- Ag2MnAuCl6 (P1, triclinic): r2SCAN+U+rVV10 energy above hull (E_hull) 75 meV per atom, N(EF) 0.15 per eV per atom, γ_bare 3.4 mJ/(mol K²), density 4.83 g cm⁻³, spin-orbit-corrected formation energy per atom -0.775 eV atom⁻¹